Simulation summary

## Ti2HgBr4 (#12)
DFT-PBEsol results
volume of the unit cell: 391.2 Å³
number of atoms in the cell: 14